With HSE06, we obtain for monoclinic Mn3O13P3Sr (space group No. 11) a theoretical energy gap of 2.4 eV. Calculations on trigonal HfHgS2 (space group No. 156) with HSE06 yield a theoretical energy gap of 0.3 eV.